formula; space group; system; theory; remark; result
amorphous 63.9ZrO₂–19.7Al₂O₃–16.3Ta₂O₅ (mol%); -; -; r2SCAN+rVV10; a learned potential made the glass; "vibrational entropy S_vib at 300 K 2.10 k_B per atom; zero-point vibrational energy (ZPVE) 75.3 meV/atom"
La₂NiZnC; #123; -; PBEsol+DMFT; -; Sommerfeld coefficient 9.225 mJ/(mol K²)
TiCoSi; #11; -; r²SCAN; -; "E_above_hull 18 meV/atom; cohesive energy per atom 5.44 eV/atom; density of states at the Fermi level 0.40 per eV per atom; γ_band 2.79 mJ/(mol K²); ρ 5.80 g cm⁻³"
PrAuSn; #194; -; r²SCAN; 4f levels left out; "E_above_hull 53 meV/atom; density of states at the Fermi level 0.35 per eV per atom; γ_band 2.46 mJ/(mol K²); ρ 9.71 g cm⁻³; heat of formation with spin-orbit effects included -0.878 eV/atom"
Y5AsSe4; Immm; -; r²SCAN; -; "E_above_hull 7 meV/atom; cohesive energy per atom 5.36 eV/atom; density of states at the Fermi level 0.45 per eV per atom; γ_band 10.7 mJ/(mol K²); ρ 5.77 g cm⁻³"
Sr₇CdGa₁₆Te₁₆Se₁₆; #3; element: Cd; a learned potential, harmonic, at constant volume, without any electrons' part, on a structure that the potential relaxed and DFT didn't; -; MLIP harmonic CV(298 K) 1338 J/(mol K)
CrNi6Rh; P-6m2; -; r²SCAN; -; "E_above_hull 73 meV/atom; cohesive energy per atom 4.57 eV/atom; density of states at the Fermi level 1.05 per eV per atom; γ_band 19.76 mJ/(mol K²); ρ 9.23 g cm⁻³"
(001)-oriented Co₈In surface; #139; 3.6 Å slab; PBEsol+DMFT; -; Sommerfeld coefficient 382.59 mJ/(mol K²)